Simulation summary

Calculations on an O monovacancy in Hf$_{3}$TiO$_{8}$ (I$\bar{4}$2m, no. 121) (site 8i at 0.21 0.21 0.16, in the growth that favours it most) with r2SCAN with HSE06 band edges yield an E$_{f}$(q = +2, E$_{F}$ = E$_{VBM}$) of -6.02 eV, an E$_{f}$(q = +1, E$_{F}$ = E$_{VBM}$) of -1.69 eV, an E$_{f}$(q = 0, E$_{F}$ = E$_{VBM}$) of 2.40 eV and an E$_{f}$(q = -1, E$_{F}$ = E$_{VBM}$) of 6.75 eV. Calculations on LuNi$_{2}$O$_{4}$ (Fd$\bar{3}$m, no. 227) with HSE06 hybrid DFT yield a maximum absolute site-projected moment within Ni spheres of 1.49 μ_B. With r2SCAN+rVV10, we obtain for Cd(HSO$_{4}$)$_{2}$ (P2$_{1}$/c, no. 14) an O 2p PDOS per atom integrated over occupied states of 4.9 and an occupied O 2p band centre relative to the VBM of -3.00 eV. With HSE06 hybrid DFT, we obtain for Li$_{2}$HgSnF$_{8}$ (Cmmm, no. 65) a calculated VBM–CBM gap of 4.80 eV.